DFT results

r²SCAN predicts that monoclinic K2Li2HfTe4 [C2/m, no. 12] has an electronic permittivity of 6.78, a lowest optical vibration of 51 cm⁻¹, a highest vibration at Γ, with the longitudinal shift of 371 cm⁻¹, a largest principal refractive index of 2.93 and a largest principal Born charge of Hf of 8.05 e.
HSE06 predicts that triclinic Y2Zr3O9 [P1, no. 1] has an electronic permittivity of 4.21, a lowest optical vibration at Γ of 78 cm⁻¹, a highest vibration at Γ, with the longitudinal shift of 812 cm⁻¹ and a mean frequency of the polar vibrations of 137 cm⁻¹.
r²SCAN predicts that rhombohedral Pb3ScF9 [R-3, no. 148] has an electronic permittivity of 3.09.